Simulation summary

- ThRu2B2 (space group #70): DFT (r2SCAN) unit cell volume 594.4 Å³, number of atoms in the cell 40
- Cs2Ti4Cr2O13 (space group #12): PBE+U cell volume 569.9 Å³, number of formula units Z 2
- SrGa2H2 (space group #164): PET-OMat-S (machine-learned potential) cell volume 79.22 Å³, number of atoms in the cell 5
- K2Y2FeO5 (space group #1): r2SCAN+U unit cell volume 306.2 Å³, number of formula units Z 2
- MgHfPd2 (space group Cmmm): DFT (r2SCAN) unit cell volume 275.6 Å³, number of formula units Z 4
- Ga3AlO6 (space group #8): DFT (LDA) volume of the conventional unit cell 206.0 Å³, number of atoms in the cell 20, volume per atom 10.30 Å³
- YNi2Al3 (space group #191): DFT (r2SCAN) cell volume V (Z = 1) 94.05 Å³, volume per atom 15.68 Å³
- AlNbO4 (space group #109): PBEsol0+SOC unit-cell volume (Z = 4) 241.4 Å³
- MgZn4S5 (space group #160): MACE-MPA-0+D3(BJ) (machine-learned potential) volume of the unit cell (hexagonal axes) 601.5 Å³, number of formula units Z 3
- Tl4Nb2S11 (space group #5): r2SCAN+rVV10 volume of the conventional unit cell (34 atoms) 854.4 Å³
- Zr3TiO8 (space group #25): SevenNet-0 (machine-learned potential) volume of the unit cell (12 atoms) 137.2 Å³
- YIn2N3 (space group #156): DFT (r2SCAN) cell volume V 1190 Å³, number of atoms in the cell 78